DFT results

Zr3IrCo2 (space group P-3m1)
functional: GAM
remark: doubtful: it includes the strain energy of another functional's geometry
formation enthalpy: -0.32 eV/atom

Ru2AgCu3 (space group Amm2, no. 38)
functional: rMS-RPBEl
remark: doubtful: it includes the strain energy of another functional's geometry
formation enthalpy: 0.47 eV/atom

La4Al2O (space group I4/mmm, no. 139)
functional: r²SCAN
formation enthalpy: -1.05 eV/atom

RbTiO(AsO4) (space group Pna21)
functional: B3LYP
formation enthalpy: -2.31 eV/atom

YInF6 (space group Fm-3m, no. 225)
functional: r²SCAN
formation enthalpy: -3.59 eV/atom

FeCo2NiN (space group P4/mmm)
functional: SevenNet-0 (machine-learned potential)
formation enthalpy: -0.02 eV/atom

In2ZnZrN4 (space group Pm, no. 6)
functional: r²SCAN
formation enthalpy: -0.53 eV/atom

TiPd3SiGe (space group P-6m2, no. 187)
functional: RPA@r²SCAN
formation enthalpy: -0.45 eV/atom

beta-ThSi2
functional: r²SCAN
formation enthalpy: -0.63 eV/atom
experiment: formation enthalpy -174.1 kJ/mol, or -0.6015 eV/atom (hexagonal, 298 K)

BaSc2O4 (space group Cmcm, no. 63)
functional: r²SCAN
formation enthalpy: -3.52 eV/atom

Sm2O2Se (space group P-3m1)
functional: r²SCAN
remark: doubtful: it includes the strain energy of another functional's geometry
formation enthalpy: -3.11 eV/atom

Sc2IrSn (space group P4/mmm, no. 123)
functional: r²SCAN
formation enthalpy: -0.84 eV/atom

BaCaGe4O10 (space group P1, no. 1)
functional: SevenNet-l3i5+D3(BJ) (machine-learned potential)
formation enthalpy: -2.11 eV/atom

Sr3Pt3In (space group C2/m, no. 12)
functional: r²SCAN
formation enthalpy: -0.86 eV/atom

Ag2Zn4Al5 (space group Pbam, no. 55)
functional: r²SCAN
formation enthalpy: 0.07 eV/atom

TiFeAs (space group P-62m)
functional: HSE06
remark: doubtful: it includes the strain energy of another functional's geometry
formation enthalpy: -0.33 eV/atom